Computed values

G₀W₀@r2SCAN predicts that cubic nickel germanate (space group Fd-3m) (start: r²SCAN) has a band gap by G0W0 from r2SCAN of 3.65 eV, a least direct gap within one spin by G0W0 from r2SCAN of 3.65 eV, a splitting of the conduction edge between the spins by G0W0 from r2SCAN of 0.00 eV and a splitting of the valence edge between the spins by G0W0 from r2SCAN of 0.00 eV.